Calculated properties

W(N3)6 [P-3]; HSE06+D3; volume of the unit cell 574.2 Å³; number of atoms in the cell 38; volume per atom 15.11 Å³